Calculated properties

vanadium tungsten silicide (VWSi$_{4}$) (C2/m, No. 12)
functional: r2SCAN meta-GGA
smallest silicon–silicon separation d$_{min}$: 2.55 Å
minimum vanadium–silicon bond distance d$_{min}$: 2.55 Å
minimum tungsten–silicon bond distance d$_{min}$: 2.60 Å

ordered Ti$_{2}$Ge$_{0.5}$Si$_{0.5}$ (P4/mcc, No. 124)
functional: r2SCAN meta-GGA
smallest germanium–germanium separation d$_{min}$: 2.50 Å
smallest silicon–silicon separation d$_{min}$: 2.50 Å
minimum titanium–silicon bond distance d$_{min}$: 2.63 Å

zirconium cobalt silicide (Zr$_{3}$CoSi$_{3}$) (C2/m, No. 12)
functional: r2SCAN meta-GGA
minimum cobalt–silicon bond distance d$_{min}$: 2.25 Å
smallest silicon–silicon separation d$_{min}$: 2.41 Å
minimum zirconium–silicon bond distance d$_{min}$: 2.70 Å

calcium magnesium tantalum nitride (CaMgTaN$_{3}$) (P2$_{1}$/m, No. 11)
functional: r2SCAN meta-GGA
minimum tantalum–nitrogen bond distance d$_{min}$: 1.95 Å
minimum magnesium–nitrogen bond distance d$_{min}$: 2.16 Å
minimum calcium–nitrogen bond distance d$_{min}$: 2.34 Å

OsBrCl3 (P21/c)
functional: r2SCAN+rVV10
minimum osmium–chlorine bond distance d$_{min}$: 2.25 Å
minimum osmium–bromine bond distance d$_{min}$: 2.40 Å

lutetium silicide (Lu$_{5}$Si$_{3}$) (P6$_{3}$/mcm, No. 193)
functional: r2SCAN meta-GGA
minimum lutetium–silicon bond distance d$_{min}$: 2.82 Å

Ca3ScSe4 (P4/mmm)
functional: r2SCAN meta-GGA
minimum scandium–selenium bond distance d$_{min}$: 2.79 Å
minimum calcium–selenium bond distance d$_{min}$: 2.86 Å

CsReBrCl3 (Ama2)
functional: r2SCAN+rVV10
minimum rhenium–chlorine bond distance d$_{min}$: 2.32 Å
minimum rhenium–bromine bond distance d$_{min}$: 2.55 Å
minimum cesium–chlorine bond distance d$_{min}$: 3.32 Å